formula	space group	functional	result
monoclinic C₂₈H₂₂CuF₁₂N₈OP₂	C2, no. 5	r²SCAN+rVV10	average QTAIM atomic volume of F 14.3 Å^3
monoclinic SnCe₂Br₈	C2/m, no. 12	r²SCAN+rVV10	E_above_hull 38 meV atom⁻¹; cohesive energy E_c 3.96 eV per atom; theoretical density 4.89 g/cm^3; formation enthalpy with spin-orbit coupling -1.770 eV per atom